DFT results

[r2SCAN] TaMoC in P3m1: elastic constant (C11) = 512 GPa, elastic constant (C12) = 132 GPa, elastic constant (C13) = 168 GPa, elastic constant (C33) = 512 GPa, elastic constant (C44) = 136 GPa, elastic constant (C14) = 30.8 GPa
[r2SCAN] AgIn(HPO4)2 in P2_1/c: elastic constant (C11) = 138 GPa, elastic constant (C12) = 37.3 GPa, elastic constant (C13) = 54.6 GPa, elastic constant (C22) = 99.3 GPa, elastic constant (C23) = 44.7 GPa, elastic constant (C33) = 175 GPa
[r2SCAN] Sc2ZnAl5 in Pbam: elastic constant (C11) = 199 GPa, elastic constant (C12) = 33.7 GPa, elastic constant (C13) = 44.6 GPa, elastic constant (C22) = 199 GPa, elastic constant (C23) = 45.6 GPa, elastic constant (C33) = 190 GPa
[r2SCAN] Ag5Au in Amm2: elastic constant (C11) = 171 GPa, elastic constant (C12) = 81.2 GPa, elastic constant (C13) = 77.5 GPa, elastic constant (C22) = 148 GPa, elastic constant (C23) = 101 GPa, elastic constant (C33) = 154 GPa
[r2SCAN] K2Cd2O3 in P2_1/c: elastic constant (C44) = 19.2 GPa, elastic constant (C55) = 14.2 GPa, elastic constant (C66) = 18.9 GPa, elastic constant (C15) = 1.5 GPa, elastic constant (C25) = -4.5 GPa, elastic constant (C35) = 3.7 GPa
[r2SCAN] Ca3In2Ge4 in C2/m: elastic constant (C44) = 15.9 GPa, elastic constant (C55) = 29.9 GPa, elastic constant (C66) = 32.3 GPa, elastic constant (C15) = -2.5 GPa, elastic constant (C25) = -7.4 GPa, elastic constant (C35) = -1.1 GPa
[r2SCAN+U] Mn12O7F17 in P1: elastic constant (C11) = 135 GPa, elastic constant (C12) = 89.3 GPa, elastic constant (C13) = 89.4 GPa, elastic constant (C22) = 139 GPa, elastic constant (C23) = 68.5 GPa, elastic constant (C33) = 178 GPa
[r2SCAN] TiGaAl2 in I4/mmm: elastic constant (C11) = 209 GPa, elastic constant (C12) = 104 GPa, elastic constant (C13) = 44.6 GPa, elastic constant (C33) = 236 GPa, elastic constant (C44) = 96.3 GPa, elastic constant (C66) = 141 GPa
[r2SCAN] strontium ye'elimite (Sr4Al6O12(SO4)) in I-43m: elastic constant (C11) = 132 GPa, elastic constant (C12) = 70.9 GPa, elastic constant (C44) = 58.0 GPa
[r2SCAN] CoPt4 in R-3m: elastic constant (C11) = 431 GPa, elastic constant (C12) = 190 GPa, elastic constant (C13) = 172 GPa, elastic constant (C33) = 362 GPa, elastic constant (C44) = 42.2 GPa, elastic constant (C14) = -13.7 GPa
[r2SCAN] nordenskiöldine (CaSn(BO3)2): elastic constant (C11) = 283 GPa, elastic constant (C12) = 94.5 GPa, elastic constant (C13) = 81.7 GPa, elastic constant (C33) = 146 GPa, elastic constant (C44) = 53.0 GPa, elastic constant (C14) = 19.9 GPa
[r2SCAN+rVV10] CrPSe2S2 in C2/m: elastic constant (C11) = 120 GPa, elastic constant (C12) = 32.9 GPa, elastic constant (C13) = 16.1 GPa, elastic constant (C22) = 79.7 GPa, elastic constant (C23) = 9.3 GPa, elastic constant (C33) = 26.3 GPa
[r2SCAN+U] La3Al2VO9 in C2/m: elastic constant (C46) = 8.9 GPa
[r2SCAN] Ca3HfZr2As6 in C2/m: elastic constant (C46) = 19.5 GPa
[r2SCAN+U] TiNbO4 in Cmmm: elastic constant (C44) = 98.8 GPa, elastic constant (C55) = 110 GPa, elastic constant (C66) = 36.3 GPa
[r2SCAN] Dy2Rh3Si5 in C2/c: elastic constant (C44) = 81.9 GPa, elastic constant (C55) = 75.9 GPa, elastic constant (C66) = 94.7 GPa, elastic constant (C15) = 13.6 GPa, elastic constant (C25) = 1.0 GPa, elastic constant (C35) = 0.0 GPa
[r2SCAN] Sc3NbO in Pm-3m: elastic constant (C11) = 144 GPa, elastic constant (C12) = 86.8 GPa, elastic constant (C44) = 73.6 GPa
[r2SCAN+U] BaSnVF6 in P1: elastic constant (C44) = 18.0 GPa, elastic constant (C55) = 21.2 GPa, elastic constant (C66) = 25.4 GPa, elastic constant (C14) = -1.1 GPa, elastic constant (C15) = 1.0 GPa, elastic constant (C16) = -22.0 GPa
[r2SCAN] ScAgInSn in Pmmm: elastic constant (C11) = 130 GPa, elastic constant (C12) = 60.3 GPa, elastic constant (C13) = 47.7 GPa, elastic constant (C22) = 125 GPa, elastic constant (C23) = 58.5 GPa, elastic constant (C33) = 110 GPa
[r2SCAN+U] MgV5O12 in P1: elastic constant (C44) = 31.2 GPa, elastic constant (C55) = 38.0 GPa, elastic constant (C66) = 36.6 GPa, elastic constant (C14) = -0.1 GPa, elastic constant (C15) = 0.0 GPa, elastic constant (C16) = -2.4 GPa
[r2SCAN] Y3RuGa in Fmmm: elastic constant (C44) = 7.6 GPa, elastic constant (C55) = 24.7 GPa, elastic constant (C66) = 12.6 GPa
[r2SCAN] ScMg2Pd3 in P4/mmm: elastic constant (C11) = 122 GPa, elastic constant (C12) = 98.9 GPa, elastic constant (C13) = 103 GPa, elastic constant (C33) = 108 GPa, elastic constant (C44) = 47.2 GPa, elastic constant (C66) = 63.5 GPa
[r2SCAN] Mg2Sn9O13 in C2/m: elastic constant (C46) = -13.0 GPa
[r2SCAN] Sr2MgZn2Sn2(PO4)4 in P1: elastic constant (C44) = 34.0 GPa, elastic constant (C55) = 30.1 GPa, elastic constant (C66) = 28.3 GPa, elastic constant (C14) = 1.9 GPa, elastic constant (C15) = 4.6 GPa, elastic constant (C16) = -2.7 GPa